When Zr3Nb3Ir2 (Pmm2) (+1.12% shear strain between [100] and [001]) is calculated with PBEsol+DMFT, the largest screened d-shell local moment in the paramagnetic phase is 0.104 Bohr magnetons, the largest instantaneous d-electron local moment is 1.740 Bohr magnetons and the quasiparticle mass enhancement factor m*/m$_{b}$ is 1.049. When face-centered cubic vanadium is calculated with PBEsol+DMFT, the largest screened d-shell local moment in the paramagnetic phase is 0.361 Bohr magnetons, the largest instantaneous d-electron local moment is 1.952 Bohr magnetons and the quasiparticle mass enhancement factor m*/m$_{b}$ is 1.377.